Simulation summary

According to r2SCAN with spin–orbit coupling, triclinic BiCuW2O8 in P-1, No. 2 (remark: The undoped crystal's own electrons and holes change the coefficient by 10 μV/K or more up to 10¹⁸ per cm³ at 600 K and up to 10¹⁹ at 900 K, and the second set's often at heavier doping and lower temperature too. Those values, of which some even have their sign reversed, hang on the gap, and on giving electrons and holes the same relaxation time. r2SCAN usually makes a gap too narrow. HSE06 gives these bands a gap of 1.81 eV; The holes are so heavy that they may hop rather than move in bands, which the calculation assumes) has a undoped carriers of each sign (600 K) of 7.5e+16 per cm³ and a undoped carriers of each sign (900 K) of 2.9e+18 per cm³.
According to r2SCAN+U+rVV10, tetragonal ordered Na0.5Li0.5FeCl4 in I-4m2, No. 119 has a net magnetic moment of 0.00 μB per atom.
At the r2SCAN+rVV10 level, rhombohedral MgSn4Te5 in R-3m, No. 166 shows a calculated band gap with spin-orbit coupling of 0.00 eV.
At the HSE06 level, Rb2TlKH4 in Cmmm shows a calculated band gap of 2.06 eV.
According to r²SCAN, trigonal TiVC in P3m1, No. 156 has a field gradient's asymmetry (C) of 0.00.
At the PBE0 level, Li at an interstitial site neighboring a Sc-for-Hf substitution in monoclinic HfO2 in P2_1/c, No. 14 (remark: some electrons of Sc_Hf–Li_i(-1) may be the host's own; at or just beyond a band edge in HSE06) shows a transition level above valence band (-1/-2) of 6.10 eV and a transition level below conduction band (-1/-2) of 0.35 eV.
At the r²SCAN level, Ca2(HF)2(AsF6)(HF2)2F in P4322 shows an energy above hull of 0.0 meV/atom, a cohesive energy of 4.04 eV/atom and a density of 3.02 g/cm³.
At the r²SCAN level, orthorhombic SrAuAl4 in Cmcm, No. 63 shows a density of 5.36 g/cm³, an energy above competing phases of 99 meV/atom, a cohesive energy of 3.62 eV/atom and a states at Fermi level of 0.27 per eV per atom.
At the PBEsol level, triclinic ordered Mg0.5Zn0.5Se0.375S0.625 in P1, No. 1 shows a bulk modulus of 62 GPa.
At the HSE06 level, monoclinic ThPaPu2As4 in P2/m, No. 10 shows a calculated band gap of 0.00 eV.
According to r²SCAN, monoclinic K3AsO3Se in P2_1/m, No. 11 has a r2SCAN gap without the coupling of 3.35 eV.
At the r²SCAN level, monoclinic TiNbCu in P2_1/m, No. 11 shows a resistivity times mean free path along worst axis of 18.5 ×10⁻¹⁶ Ω m² and a spin polarisation of current of -11 %.
According to r²SCAN, Ba2PdO4 in I4/mmm has a daylight through a 10 nm film of 77 %, a width of hyperbolic range of 0.84 eV and a mean interband ε2 from 800 to 2500 nm of 3.6.
According to RPA@r2SCAN, cubic Ir2TiGa in Fm-3m, No. 225 (remark: doubtful: it includes the strain energy of another functional's geometry) has a formation energy of -0.71 eV per atom.
According to r²SCAN, cubic Cu6ScO8Cl in Fm-3m, No. 225 has a nearest neighbours (Cu–O) of 1.89 Å, a nearest neighbours (Sc–O) of 2.21 Å and a nearest neighbours (Cu–Cl) of 3.20 Å.
According to r²SCAN, rhombohedral NaTa(BO3)2 in R-3, No. 148 has a mean electron effective mass of 1.40 electron masses.
According to r²SCAN, the (110) face of gray tin (Sn) (terminated by a half-occupied layer of Sn, with Sn beneath) has an outer atoms move out from slab middle (Sn) of -1.61 Å.
According to HSE06, BaV8O21 in P-1 has a calculated band gap with spin-orbit coupling of 2.41 eV.
At the r2SCAN+rVV10 level, triclinic C2H8Br3CuNO in P-1, No. 2 shows an isochoric specific heat at 298 K of 0.524 J/(g K).
According to the Boltzmann equation for a metal (on r2SCAN's electron-phonon coupling, with PBEsol's spin-orbit correction), monoclinic Hf4C3 in C2/m, No. 12 (spin-orbit: if heavy) has a phonon-limited resistivity at 300 K in r2SCAN, with any correction for spin-orbit coupling of 21.12 μΩ cm, a phonon-limited resistivity at 300 K along the best direction in r2SCAN, with any correction for spin-orbit coupling of 14.33 μΩ cm, a ratio of the highest to the lowest resistivity by direction in r2SCAN, with any correction for spin-orbit coupling of 2.90, a mean free path of electrons at 300 K in r2SCAN, with any correction for spin-orbit coupling of 8.9 nm, a Drude lifetime of the electrons at 300 K of 15.5 fs and a resistivity at 300 K of a square wire 8 nm wide in r2SCAN, with any correction for spin-orbit coupling of 25.5 μΩ cm.
At the r²SCAN level, tetragonal Sc2Co5GeB2 in P4/mbm, No. 127 shows a field gradient Vzz (Sc) of -2.76 ×10²¹ V/m², a field gradient's asymmetry (Sc) of 0.03, a quadrupole coupling size (Sc) of 14.7 MHz, a highest NQR line (Sc) of 3.14 MHz, a field gradient Vzz (Ge) of 7.74 ×10²¹ V/m² and a field gradient's asymmetry (Ge) of 0.00.
At the r2SCAN+rVV10 level, triclinic C2H14F4O5SZr in P-1, No. 2 shows an electron density of states mass of 14 m_e, an effective density of conduction states at 300 K of 1.4e+21 per cm³, a distance to the next conduction band of 0.00 eV, a hole mass of 25 m_e, a hole density of states mass of 13 m_e and an effective density of valence states at 300 K of 1.2e+21 per cm³.
At the Ziman's formula (on r2SCAN's electron-phonon coupling, with PBEsol's spin-orbit correction) level, monoclinic KTlBi in C2/m, No. 12 shows a rise of the phonon-limited resistivity with temperature at 300 K of 0.337 % per K.
At the HSE06 with spin–orbit coupling level, holes in the valence band of orthorhombic Ba2SrF6 in Immm, No. 71 (remark: The holes are so heavy that they may hop rather than move in bands, which the calculation assumes) shows a highest power factor over relaxation time (300 K) of 12 ×10¹⁰ W/(m K² s), a highest power factor over relaxation time (600 K) of 10 ×10¹⁰ W/(m K² s) and a highest power factor over relaxation time (900 K) of 9.8 ×10¹⁰ W/(m K² s).